Calculated properties

Ni3Au2Zn4 [C2/m] by DFT-r2SCAN -> shear modulus 46.3 GPa, Young's modulus 127 GPa, Poisson ratio 0.37, density 11.6 g/cm³, hydrostatic bulk modulus 159 GPa, universal anisotropy index 1.6
Ba4OF6 [#186] by DFT-r2SCAN -> shear modulus 8.6 GPa, Young's modulus 24.4 GPa, Poisson ratio 0.41, density 5.10 g/cm³, hydrostatic bulk modulus 42.3 GPa, universal anisotropy index 2.3